compound	symmetry	functional	result
AgZn4Ga4	I4/mmm	r²SCAN	unscreened plasma energy of the conduction electrons 9.72 eV; unscreened plasma energy (minimum over polarisation directions) 9.26 eV; position of the lowest plasmon resonance 13.24 eV; quasi-static Q_LSPR (−ε1/ε2) at 633 nm 1.7; solar absorptivity of the opaque material 11 %; visible transmittance T_vis at a film thickness of 10 nm 10 %
Zn3Pt2La2	#12	r²SCAN	unscreened plasma energy of the conduction electrons 3.82 eV; unscreened plasma energy (minimum over polarisation directions) 2.74 eV; position of the lowest plasmon resonance 12.50 eV; quasi-static Q_LSPR (−ε1/ε2) at 633 nm 0.14; solar absorptivity of the opaque material 42 %; visible transmittance T_vis at a film thickness of 10 nm 25 %
La3P2Se	#164	r²SCAN+rVV10	unscreened plasma energy of the conduction electrons 3.32 eV; unscreened plasma energy (minimum over polarisation directions) 2.45 eV; position of the lowest plasmon resonance 1.27 eV; width of the transparent window on the high-energy side of the plasmon 0.59 eV; solar absorptivity of the opaque material 64 %; visible transmittance T_vis at a film thickness of 10 nm 58 %
AlSr	#194	r²SCAN+rVV10	unscreened plasma energy of the conduction electrons 2.24 eV; unscreened plasma energy (minimum over polarisation directions) 1.54 eV; position of the lowest plasmon resonance 9.94 eV; quasi-static Q_LSPR (−ε1/ε2) at 633 nm 0.23; solar absorptivity of the opaque material 46 %; visible transmittance T_vis at a film thickness of 10 nm 38 %